First-principles data

crystal & space group & method & remark & result \\
\hline
LiDyPb & F-43m, #216 & r²SCAN & - & unit cell volume (12 atoms) 288.5 Å³ \\
Ag₂InGaS₄ & I-4, #82 & r²SCAN & - & unit cell volume 368.8 Å³; number of formula units Z 2 \\
C15 ZrFe2 & Fd-3m & rev-vdW-DF2 & - & unit cell volume 339.4 Å³; number of atoms in the cell 24 \\
TiWSi₄ & F222, #22 & PBEsol & - & unit cell volume 325.9 Å³; number of atoms in the cell 24 \\
InAl4PAs4 & R3m & AM05 & - & unit cell volume (hexagonal axes) 704.1 Å³; number of atoms in the cell 30 \\
ZrSiS & P4/nmm, #129 & SCAN & - & unit cell volume (6 atoms) 102.3 Å³ \\
K₂PbSnGeS₄ & Cm, #8 & PBEsol & - & unit cell volume (18 atoms) 470.4 Å³ \\
W₂CuSn & P3, #143 & r²SCAN & - & unit cell volume (Z = 20) 1534 Å³ \\
W₂V₂CN₃ & Cmmm, #65 & r2SCAN+rVV10 & - & unit cell volume 152.1 Å³; number of atoms in the cell 16 \\
AuCd₄ & I4/mmm, #139 & HISS & doubtful: this method may have relaxed the cell to another structure than the given one & unit cell volume (Z = 2) 205.7 Å³ \\
Be₃Bi₂P₄ & P1, #1 & r2SCAN+rVV10 & - & unit cell volume 1433 Å³; number of atoms in the cell 72; volume per atom 19.90 Å³ \\
RbLiSi₂O₅ & P2₁, #4 & r²SCAN & - & unit cell volume 243.7 Å³; number of atoms in the cell 18 \\